Calculated properties

Q: What does r2SCAN meta-GGA give for the TeO2 (010) surface (space group Ima2) (outermost layer O, subsurface TeO2)?
A: The calculated electronic band gap of the surface is 3.01 eV.

Task: estimate the r2SCAN meta-GGA result for the (001) face of lanarkite (Pb2O(SO4)) (outermost layer O, subsurface S).
Answer: calculated electronic band gap of the surface 3.44 eV

Q: What does r2SCAN meta-GGA give for the SrAgTeF (101) surface (space group P4/nmm) (outermost layer Sr, subsurface AgF)?
A: The calculated electronic band gap of the surface is 1.44 eV.

Q: What does r2SCAN meta-GGA give for the Sr4RhTaO8 (110) surface (space group Cmmm) (outermost layer half a layer of Rh, subsurface Sr)?
A: The calculated electronic band gap of the surface is 0.08 eV.

Task: estimate the r²SCAN+U result for the CoSO4 (011) surface (space group Pnma) (outermost layer O, subsurface half a layer of Co and O).
Answer: calculated electronic band gap of the surface 3.43 eV

Q: What does r2SCAN meta-GGA give for the (101) surface of LaCuMnSe3 (space group P21/m) (ending in Se over Mn)?
A: The calculated electronic band gap of the surface is 0.63 eV.

Q: What does r2SCAN meta-GGA give for the Sr(N3)2 (001) surface (space group Fddd) (outermost layer half a layer of N, subsurface Sr)?
A: The calculated electronic band gap of the surface is 3.26 eV.

Task: estimate the r2SCAN meta-GGA result for the BaIrF6 (11-20) surface (space group R-3) (outermost layer F, subsurface F, F and BaIr).
Answer: calculated electronic band gap of the surface 0.22 eV

Q: What does r²SCAN+rVV10 give for the Ba(OH)2·H2O (120) surface (space group Pmc2_1) (outermost layer H, subsurface half a layer of O2H2, half a layer of O2H2, O, Ba, H and H)?
A: The calculated electronic band gap of the surface is 4.65 eV.

Q: What does r2SCAN meta-GGA give for the Na3Ca3AlP4 (11-20) surface (space group P6_3mc) (outermost layer Na (out of NaCaP), subsurface CaP (out of NaCaP) and NaCaAlP2)?
A: The calculated electronic band gap of the surface is 1.32 eV.

Task: estimate the r²SCAN+U result for the Mn5O8 (110) surface (space group C2/m) (outermost layer O, subsurface O and Mn).
Answer: calculated electronic band gap of the surface 1.18 eV

Q: What does r²SCAN+rVV10 give for the Sb4(P2Se6)3 (100) surface (space group P2_1/c) (outermost layer Se (out of 3 Se), subsurface Sb, P, Se, 2 Se (out of 3 Se) and Se)?
A: The calculated electronic band gap of the surface is 1.65 eV.